- monoclinic Mn₂VSe₆ (space group C2/m), at 300 K: r2SCAN+rVV10 median group velocity vg of the heat carriers in the direction of maximum thermal conductivity 1.9 km s⁻¹, τ_median of heat carriers along the axis of largest κ 10 ps
- monolayer PtTeS stacked on monolayer HfSe₂: r2SCAN+rVV10 with HSE06 band edges conduction band lineup (PtTeS measured from HfSe₂) -0.443 eV
- rhombohedral ordered Sn₀.₂₅Ge₀.₇₅Te (space group R3m), Mg in an interstitial position (Mgᵢ): a hydrogen-like model (on r2SCAN+rVV10's band mass) (remark: a hydrogen-like estimate) EA − EV 0.00 eV, deepest defect transition level, from the nearer of the VBM and CBM 0.00 eV
- orthorhombic CsLiHgS₂ (space group Cmme), H in an interstitial position (Hᵢ), in the growth that favours it most: r2SCAN+rVV10 with HSE06 band edges (remark: further charges may be stable) energy of formation for net charge +1 with the electron chemical potential at the VBM -0.23 eV, energy of formation for net charge 0 with the electron chemical potential at the VBM 2.12 eV, energy of formation for net charge -1 with the electron chemical potential at the VBM 4.36 eV
- trigonal CrV₂Se₄S₂ (space group P3m1): r2SCAN+rVV10 formation energy from the elements -0.76 eV per atom
- tetragonal La₂PtZn₃Al₄ (space group P4̄m2): r²SCAN partial DOS of La 5d states at EF per eV and La atom 0.79, partial DOS of La 4f states at EF per eV and La atom 0.077, partial DOS of Pt 5d states at EF per eV and Pt atom 0.29, partial DOS of Zn 3d states at EF per eV and Zn atom 0.014, partial DOS of Al 3p states at EF per eV and Al atom 0.33
- tetragonal MgZnSi₂P₄ (space group I4̄): SCAN+rVV10 mean atomic volume 19.6 Å³ per atom
- monoclinic C₁₃H₁₀FNO₄S (space group Pc): r2SCAN+rVV10 Vzz(N) -2.29 ×10²¹ V/m², asymmetry parameter of the electric field gradient at N 0.06, magnitude of CQ(N) 1.13 MHz, position of the highest-frequency peak in the nitrogen NQR spectrum 0.867 MHz, Vzz(S) -1.44 ×10²¹ V/m², asymmetry parameter of the electric field gradient at S 0.54
- rhombohedral Na₃SmBr₆ (space group R3̄), native Na interstitial (Naᵢ), in the growth that favours it most: r2SCAN+rVV10 with HSE06 band edges (remark: further charges may be stable) energy of formation for net charge +1 with the electron chemical potential at the VBM -3.86 eV, energy of formation for net charge 0 with the electron chemical potential at the VBM 0.59 eV
- C22H24O16Pr2 (space group P-1): HSE (remark: 4f levels left out) calculated monolayer energy gap 5.02 eV
- cubic Rb₂ZnMnF₆ (space group Fm3̄m): r2SCAN+U electron DOS effective mass 0.48 m_e, effective density of states in the conduction band at 300 K 8.4e+18 per cm³, splitting between the lowest CB and the next like-spin CB 1.58 eV, hole effective mass 1.6 m_e, effective hole mass for density of states calculations 3.1 m_e, effective density of states for holes at T = 300 K 1.4e+20 per cm³
- triclinic EuCuW₂O₈ (space group P1̄): r2SCAN+U μ_0M_s 0.44 T, electron spin polarisation at εF 100 %
- trigonal dihafnium nitride (space group P3̄m1): r²SCAN λ 0.59, partial λ of the lowest three phonon branches relative to λ_tot 57 %, superconducting transition temperature 2.7 K, Tc^aniso 3.1 K, McMillan superconducting critical temperature 3.1 K, Allen-Dynes superconducting critical temperature 3.1 K
- monoclinic C₆H₄BrHgNO₂ (space group C2/c): r2SCAN+rVV10 number of 2p electrons per nitrogen atom in filled states 3.6, occupied N 2p band center relative to the valence band maximum -4.74 eV, number of 1s electrons per hydrogen atom in filled states 0.7, occupied H 1s band center relative to the valence band maximum -5.85 eV, number of 5d electrons per mercury atom in filled states 9.9, occupied Hg 5d band center relative to the valence band maximum -5.17 eV
- orthorhombic KLiCoO₃ (space group Cmcm): r2SCAN + SOC orbital magnetic moment of cobalt with spins along c 0.042 μB, orbital moment per Co atom (M ∥ a) 0.040 μB
- orthorhombic Zn₂HfO₄ (space group Imma), Sb at the Zn position (SbZn) (4-fold site), 1 in 8: r²SCAN lattice constant a 5.974 Å, b-axis lattice constant 6.301 Å, c 9.159 Å, ⟨d⟩ from the doped site to its 4 NNs 2.288 Å, change in cell volume per atom 5.075 %
- hexagonal CaIn₂ (space group P6₃/mmc): r²SCAN ħω_p (intraband, unscreened) 2.06 eV, minimum unscreened plasma energy over polarizations 1.53 eV, lowest volume plasmon energy Ep 11.53 eV, solar-weighted absorptance of an optically thick sample 41 %, fraction of daylight transmitted by a 10-nm-thick film 10 %, energy width ΔE of the hyperbolic window 0.00 eV
- trigonal Li₃AmP₂ (space group P3̄m1): r²SCAN number of 6d electrons per americium atom in filled states 2.2, number of 5f electrons per americium atom in filled states 6.5, band center ε_5f − EF of occupied Am states -0.61 eV, number of 3p electrons per phosphorus atom in filled states 4.2, band center ε_3p − EF of occupied P states -2.10 eV
- tetragonal Hf₂MnZn (space group P4/mmm): r²SCAN ε2 at 0.5 eV excluding the intraband (Drude) term 63, ε2 at 0.75 eV excluding the intraband (Drude) term 42, ε2 at 1 eV excluding the intraband (Drude) term 25, ε2 at 1.25 eV excluding the intraband (Drude) term 23, ε2 at 1.5 eV excluding the intraband (Drude) term 22, ε2 at 2 eV excluding the intraband (Drude) term 19
- NaMnPuBr6 (space group P-31c): r2SCAN+U+rVV10 energy separation to the next valence band of the same spin 0.06 eV, ΔE to VB top of opposite spin 0.05 eV
- monoclinic palladium diphosphide (space group C2/c): r²SCAN number of 4d electrons per palladium atom in filled states 9.1, occupied Pd 4d band center relative to the valence band maximum -3.44 eV, number of 3p electrons per phosphorus atom in filled states 3.4, occupied P 3p band center relative to the valence band maximum -4.29 eV
- ZrSSe on WSe2: r2SCAN+rVV10 with HSE06 band edges (remark: this method failed a lab check: barrier for holes) valence band lineup (WSe₂ measured from ZrSSe) 1.02 eV
- orthorhombic LiCuP₃O₉ (space group P2₁2₁2₁): r2SCAN+U average copper spin moment with its induced spin polarisation included 1 μB
- trigonal Sr₂MgS₃ (space group P3̄m1): HSE calculated electronic band gap 3.47 eV
- orthorhombic SrMg₁₄FeO₁₆ (space group Pmmm): r2SCAN+U mean phonon frequency ⟨ω⟩ for Sr atoms 216 1/cm, mean phonon frequency ⟨ω⟩ for Mg atoms 319 1/cm, mean phonon frequency ⟨ω⟩ for Fe atoms 237 1/cm, mean phonon frequency ⟨ω⟩ for O atoms 414 1/cm
- monoclinic LiEu₂Al(CN₂)₄ (space group C2/c): r²SCAN effective mass of electrons in the [101] direction 0.49 m_e, effective mass of electrons in the [101̄] direction 1.3 m_e, electron effective mass along the b axis 3.8 m_e
- orthorhombic ScFeIr (space group Imma): r²SCAN interband ε2 averaged over 800–2500 nm 39
- rhombohedral PaOI (space group R3̄m): r2SCAN+rVV10 magnitude of CQ(I) 164 MHz, position of the highest-frequency peak in the iodine NQR spectrum 49.3 MHz
- Mg2GeSiN4 (space group Pmn21), Sb on Ge's site: HSE (+/0) CTL above the VBM 2.98 eV, (+/0) CTL below the CBM 0.99 eV, (0/-) CTL above the VBM 3.22 eV, (0/-) CTL below the CBM 0.75 eV
- tetragonal AgGa₅S₈ (space group P4̄2m): r²SCAN pressure derivative of the band gap 42.3 meV/GPa, calculated bandgap volume deformation potential αV -1.83 eV, calculated derivative of the smallest direct gap with respect to ln V -2.03 eV, bulk modulus (K) 43.3 GPa
- monoclinic Zn₂Si₂SbAs₃ (space group C2), vacant Si site (VSi): r2SCAN with HSE06 band edges (remark: further charges may be stable) (2+/+) CTL above the VBM 0.00 eV, (2+/+) CTL below the CBM 1.38 eV, (+/0) CTL above the VBM 0.27 eV, (+/0) CTL below the CBM 1.11 eV, (0/2-) CTL above the VBM 0.94 eV, (0/2-) CTL below the CBM 0.44 eV
- monoclinic C₂H₆Zn (space group P2₁/c): mBJ calculated electronic band gap 5.91 eV